| Formula | Symmetry | Theory | Result |
|---|---|---|---|
| monoclinic InHf2 | #11 | MACE-MPA-0 (machine-learned potential) | cell volume 130.9 Å³; number of formula units Z 2; volume per atom 21.82 Å³ |
| Al4PAs2Sb | R3m | r2SCAN | cell volume (hexagonal axes) 571.3 Å³; number of formula units Z 3 |
| monoclinic Cu2Lu2Sr2SeS5 | #8 | r2SCAN | cell volume (24 atoms) 514.2 Å³; volume per atom 21.43 Å³ |
| monoclinic Sc3MgGeN5 | #6 | r2SCAN | cell volume 935.2 Å³; number of formula units Z 8 |
| hexagonal Cr3W4 | #191 | r2SCAN | cell volume 98.56 Å³; number of atoms in the cell 7; volume per atom 14.08 Å³ |
| monoclinic Al2Ag2S3O | #7 | PBEsol | cell volume 297.7 Å³; number of formula units Z 2 |
| tetragonal Ru2LaSi2 | #139 | r2SCAN | cell volume 178.8 Å³; number of atoms in the cell 10; volume per atom 17.88 Å³ |
| orthorhombic Ni13Tb4C4 | #65 | r2SCAN | cell volume 532.6 Å³; number of atoms in the cell 42 |